## SnSrZn (space group No. 194)
r²SCAN results
first moment of the normalized phonon density of states: 111 cm^-1
first-moment Debye temperature: 212 K
largest phonon DOS gap: 18 cm^-1
vibrational zero-point energy: 20.6 meV/atom
specific heat at constant volume at 298 K: 0.268 kJ/(kg K)

## GeTi3 (space group No. 82)
r²SCAN results
titanium phonon band centre: 205 cm^-1
germanium phonon band centre: 188 cm^-1

## BiCuOSe2Sr (space group No. 11)
r²SCAN results
strontium phonon band centre: 120 cm^-1
bismuth phonon band centre: 86 cm^-1
copper phonon band centre: 93 cm^-1
oxygen phonon band centre: 374 cm^-1
selenium phonon band centre: 126 cm^-1

## BLiSi2 (space group No. 137)
r²SCAN results
lithium phonon band centre: 314 cm^-1
silicon phonon band centre: 336 cm^-1
boron phonon band centre: 595 cm^-1

## AgLa3Se7Si (space group No. 173)
r²SCAN results
silver phonon band centre: 100 cm^-1
lanthanum phonon band centre: 100 cm^-1
silicon phonon band centre: 364 cm^-1
selenium phonon band centre: 138 cm^-1

## BaIrO6Rh (space group No. 149)
r²SCAN results
barium phonon band centre: 82 cm^-1
rhodium phonon band centre: 256 cm^-1
iridium phonon band centre: 193 cm^-1
oxygen phonon band centre: 436 cm^-1

## Fe4Se3Te (space group No. 38)
r²SCAN+rVV10 results
first moment of the normalized phonon density of states: 165 cm^-1
first-moment Debye temperature: 317 K
largest phonon DOS gap: 0 cm^-1
vibrational zero-point energy: 30.7 meV/atom
specific heat at constant volume at 298 K: 0.319 kJ/(kg K)

## O6SeSr3 (space group No. 14)
r²SCAN results
strontium phonon band centre: 142 cm^-1
selenium phonon band centre: 325 cm^-1
oxygen phonon band centre: 417 cm^-1

## Ga2MnO4 (space group No. 82)
r²SCAN+U results
manganese phonon band centre: 191 cm^-1
gallium phonon band centre: 249 cm^-1
oxygen phonon band centre: 466 cm^-1

## Cr6Ge6Ho (space group No. 38)
r²SCAN results
holmium phonon band centre: 107 cm^-1
chromium phonon band centre: 208 cm^-1
germanium phonon band centre: 159 cm^-1

## rock-salt NY
r²SCAN results
yttrium phonon band centre: 187 cm^-1
nitrogen phonon band centre: 405 cm^-1

## CuF7Sb (space group No. 74)
r²SCAN results
copper phonon band centre: 206 cm^-1
antimony phonon band centre: 241 cm^-1
fluorine phonon band centre: 312 cm^-1